Simulation summary

r2SCAN+rVV10 predicts that Ta2PtSe4S2 (C2/m) has a small-sphere absorption in water over the 400–700 nm range of 7.8 μm²/μm³ and a small-sphere absorption in water over the 700–1350 nm range of 5.5 μm²/μm³.

r²SCAN predicts that monoclinic La2YScP4 (P2/m) has a cell volume per atom of 24.3 Å3/atom.

r²SCAN predicts that Ca2AgIrO6 (P1) has an electron effective mass me* (16° off the b-axis) of 1.4 m0, an electron effective mass in a direction tilted 18 degrees from the a axis of 3.7 m0 and an electron effective mass in a direction tilted 8 degrees from the perpendicular to the ab plane of 15 m0.

r2SCAN+SOC predicts that tetragonal NiRhCu2 (P4mm) has a magnetocrystalline anisotropy constant of 1.86 MJ/m³, an E_MAE of 0.28 meV per magnetic atom, a μ₀H_K of 13 T, a dimensionless magnetic hardness (κ) of 4.14, an upper limit of the energy product of 27 kJ/m³ and a spin magnetization μ₀M of 0.37 T.

HSE06+SOC gives electrons in AlB2-type HfB2 (P6/mmm) a Seebeck coefficient at room temperature and a carrier concentration of 1e+18 cm⁻³ of -10 μV K⁻¹, a Seebeck coefficient at room temperature and a carrier concentration of 1e+19 cm⁻³ of -10 μV K⁻¹, a Seebeck coefficient at room temperature and a carrier concentration of 1e+20 cm⁻³ of -10 μV K⁻¹ and a Seebeck coefficient at room temperature and a carrier concentration of 1e+21 cm⁻³ of -8 μV K⁻¹.

r²SCAN gives M-yttrium tantalate (C2/c) (at T = 300 K) a phonon thermal conductivity along the a axis of 6.4 W m⁻¹ K⁻¹, a lattice thermal conductivity along the b axis of 4.4 W m⁻¹ K⁻¹ and a κph ∥ c of 6.3 W m⁻¹ K⁻¹.

r²SCAN predicts that monoclinic CsVWO6 (Cc) has a high-frequency dielectric constant ε∞ (r2SCAN) of 4.99.

TM predicts that hexagonal TaNb2C3 (P-62c) has a cell volume per atom of 12.0 Å3/atom.